Simulation summary

According to r²SCAN, NaAcF4 (P3, no. 143) has a density ρ of 6.05 g/cm3, a formation energy with respect to competing phases of 33 meV atom⁻¹ and a cohesive energy of the solid of 5.36 eV/atom. According to r2SCAN+U, CsVF3 (P6_3/mmc, no. 194) has a density ρ of 4.35 g/cm3 and a formation energy with respect to competing phases of 33 meV atom⁻¹. At the GGA-PBE level, LuTaRu2 (Fm-3m, no. 225) shows a density ρ of 13.64 g/cm3, a formation energy with respect to competing phases of -117 meV atom⁻¹, a cohesive energy of the solid of 6.91 eV/atom and a DOS at the Fermi level of 0.13 per eV per atom. According to r2SCAN+U, Mn2BrCl3 (P2_1, no. 4) has a density ρ of 3.44 g/cm3 and a formation energy with respect to competing phases of 29 meV atom⁻¹. Experiment gives CuBr (F-43m) a cohesive energy of 2.9 eV per atom. Experiment gives CuBr (γ, F-43m) a density of 5.26 g/cm³ (X-ray density). At the r²SCAN level, cuprous bromide (Fm-3m, no. 225) shows a density ρ of 6.21 g/cm3 and a cohesive energy of the solid of 2.79 eV/atom. According to r²SCAN, L12 Fe3Ga has a density ρ of 8.15 g/cm3, a formation energy with respect to competing phases of -26 meV atom⁻¹, a cohesive energy of the solid of 4.33 eV/atom and a DOS at the Fermi level of 0.39 per eV per atom. At the r2SCAN+rVV10 level, Th2OsCl2 (P-3m1, no. 164) shows a density ρ of 8.65 g/cm3, a cohesive energy of the solid of 6.28 eV/atom and a DOS at the Fermi level of 0.233 per eV per atom. At the r²SCAN level, RbNa2Mo3As3 (P2_1/m, no. 11) (treated as non-magnetic) shows a density ρ of 4.70 g/cm3 and a cohesive energy of the solid of 3.52 eV/atom. At the r2SCAN+rVV10 level, Zr2SnSb3 (Pmc2_1, no. 26) shows a density ρ of 7.74 g/cm3, a formation energy with respect to competing phases of -8 meV atom⁻¹, a cohesive energy of the solid of 4.61 eV/atom and a DOS at the Fermi level of 0.29 per eV per atom. According to r²SCAN, BaMgBiF (P4/nmm) has a density ρ of 6.00 g/cm3, a formation energy with respect to competing phases of -20 meV atom⁻¹ and a cohesive energy of the solid of 3.83 eV/atom. According to r²SCAN, CaEu3Cl4F4 (P4mm, no. 99) has a density ρ of 5.23 g/cm3, a formation energy with respect to competing phases of 5 meV atom⁻¹ and a cohesive energy of the solid of 4.95 eV/atom. As measured, CaSnO3 (Pnma) has a density of 5.572 g/cm³ (perovskite type, X-ray cell volume). According to r²SCAN, calcium tin oxide (Pnma, no. 62) has a density ρ of 5.55 g/cm3, a formation energy with respect to competing phases of -24 meV atom⁻¹ and a cohesive energy of the solid of 5.27 eV/atom.